DFT results

Q: What does r2SCAN+rVV10 give for trigonal SiGe (space group P3m1)?
A: The conventional cell volume is 127.4 Å³ and the number of atoms in the cell is 6.

Q: What does r2SCAN give for orthorhombic Dy3Pt2Ga9 (space group Immm)?
A: The conventional cell volume is 508.2 Å³, the number of atoms in the cell is 28 and the volume per atom is 18.15 Å³.

Task: estimate the PBEsol result for rhombohedral Ti3Rh4Au (space group R-3m).
Answer: conventional cell volume (hexagonal axes) 349.9 Å³, number of atoms in the cell 24 and volume per atom 14.58 Å³

Task: estimate the SevenNet-l3i5 (machine-learned potential) result for tetragonal Y2AsO2 (space group I4/mmm).
Answer: conventional cell volume (10 atoms) 187.0 Å³

Q: What does r2SCAN give for orthorhombic Sr3PSb (space group Pmmn)?
A: The conventional cell volume (Z = 2) is 345.1 Å³ and the volume per atom is 34.51 Å³.

Q: What does SevenNet-l3i5 (machine-learned potential) give for orthorhombic TiTaSi4 (space group F222)?
A: The conventional cell volume is 348.2 Å³ and the number of atoms in the cell is 24.

Q: What does r2SCAN give for Ba2SiSe4 (space group P21/m)?
A: The conventional cell volume (Z = 2) is 432.0 Å³.

Q: What does rigid-ion Morse (force field) give for tetragonal BaSrZrSnO6 (space group I-4) (remark: doubtful)?
A: The conventional cell volume (20 atoms) is 283.2 Å³.

Task: estimate the HISS result for tetragonal Ti4IrPt (space group P4/mmm).
Answer: conventional cell volume 91.67 Å³ and number of atoms in the cell 6

Q: What does PBE give for rhombohedral La4Hf3TiO14 (space group R-3m)?
A: The conventional cell volume (hexagonal axes) is 931.2 Å³ and the number of formula units Z is 3.

Q: What does PBEsol give for orthorhombic CaNb3O6 (space group Immm)?
A: The conventional cell volume is 478.4 Å³ and the number of formula units Z is 4.

Q: What does r2SCAN give for hexagonal Cs2NaBi (space group P6_3/mmc)?
A: The conventional cell volume is 385.6 Å³ and the number of atoms in the cell is 8.